Q: What does r²SCAN give for WCoPt₂ [I4/mmm] (spins alternating (001) planes) (remark: doubtful: it includes the strain energy of another functional's geometry)?
A: The energy difference ΔE relative to the calculation started from ferromagnetic (FM) order is 42.92 meV per Co atom.